DFT results

r2SCAN run on Mg5In2Sn2 (C2/m) finished: C46 = -1.0 GPa
r2SCAN run on palladium (I4/mmm) finished: enthalpy of formation = 0.05 eV/atom